YPS4 [P21/c] by r2SCAN with spin–orbit coupling → spin-orbit-induced spin splitting in the valence band 0.00 meV, valence-band spin-splitting constant 0.00 eV Å, magnitude of the conduction-band spin splitting 0.00 meV, CB spin-splitting coefficient α 0.00 eV Å
Mg4P6ON12 [I-43m] by r2SCAN with spin–orbit coupling → spin-orbit-induced spin splitting in the valence band 0.00 meV, magnitude of the conduction-band spin splitting 0.00 meV
RbPb3Br7 [C2/m] by r2SCAN with spin–orbit coupling → spin-orbit-induced spin splitting in the valence band 0.00 meV, valence-band spin-splitting constant 0.00 eV Å, magnitude of the conduction-band spin splitting 0.00 meV, CB spin-splitting coefficient α 0.00 eV Å
Ca2Ge7O16 [P-4b2] by r2SCAN with spin–orbit coupling → spin-orbit-induced spin splitting in the valence band 0.00 meV, magnitude of the conduction-band spin splitting 0.00 meV
In2ZnCl8 [C2/m] by r2SCAN with spin–orbit coupling → spin-orbit-induced spin splitting in the valence band 0.00 meV, valence-band spin-splitting constant 0.00 eV Å, magnitude of the conduction-band spin splitting 0.00 meV, CB spin-splitting coefficient α 0.00 eV Å
Sr3(BO3)2 [R-3c] by r2SCAN with spin–orbit coupling → spin-orbit-induced spin splitting in the valence band 0.00 meV, valence-band spin-splitting constant 0.00 eV Å, magnitude of the conduction-band spin splitting 0.00 meV, CB spin-splitting coefficient α 0.00 eV Å
C7H6BrCl [Pna21] by r2SCAN with spin–orbit coupling → spin-orbit-induced spin splitting in the valence band 0.00 meV, magnitude of the conduction-band spin splitting 0.00 meV
AgZn3GaS5 [P1] by r2SCAN with spin–orbit coupling → spin-orbit-induced spin splitting in the valence band 0.00 meV, magnitude of the conduction-band spin splitting 0.00 meV
ThCe2Ca3N6 [C2/m] by r2SCAN with spin–orbit coupling → spin-orbit-induced spin splitting in the valence band 0.00 meV, valence-band spin-splitting constant 0.00 eV Å, magnitude of the conduction-band spin splitting 0.00 meV, CB spin-splitting coefficient α 0.00 eV Å
half-Heusler SnIrNb by r2SCAN with spin–orbit coupling → spin-orbit-induced spin splitting in the valence band 0.00 meV, magnitude of the conduction-band spin splitting 0.00 meV
AuSbO4 [Cc] by r2SCAN with spin–orbit coupling → spin-orbit-induced spin splitting in the valence band 150 meV, magnitude of the conduction-band spin splitting 0.00 meV, CB spin-splitting coefficient α 0.15 eV Å
C11H10Cl2N2O9 [P21212] by r2SCAN with spin–orbit coupling → spin-orbit-induced spin splitting in the valence band 1 meV, magnitude of the conduction-band spin splitting 0.00 meV